Formula  Symmetry  Functional  Result
La2CoNiSi4  Amm2  r2SCAN meta-GGA  5d-projected local density of states at the Fermi level per eV per lanthanum atom 0.48; 4f-projected local density of states at the Fermi level per eV per lanthanum atom 0.072; 3d-projected local density of states at the Fermi level per eV per cobalt atom 0.77; 3d-projected local density of states at the Fermi level per eV per nickel atom 0.38; 3p-projected local density of states at the Fermi level per eV per silicon atom 0.22
SrAl  Pmmn  r2SCAN meta-GGA  4d-projected local density of states at the Fermi level per eV per strontium atom 0.46; 3p-projected local density of states at the Fermi level per eV per aluminum atom 0.26
La6Ir3Pd  P21/m  r2SCAN meta-GGA  5d-projected local density of states at the Fermi level per eV per lanthanum atom 0.67; 4f-projected local density of states at the Fermi level per eV per lanthanum atom 0.063; 5d-projected local density of states at the Fermi level per eV per iridium atom 0.11; 4d-projected local density of states at the Fermi level per eV per palladium atom 0.11
Cu2MnTi3Se8  R-3m  r2SCAN meta-GGA  3d-projected local density of states at the Fermi level per eV per copper atom 0.10; 3d-projected local density of states at the Fermi level per eV per manganese atom 0.22; 3d-projected local density of states at the Fermi level per eV per titanium atom 0.74; 4p-projected local density of states at the Fermi level per eV per selenium atom 0.13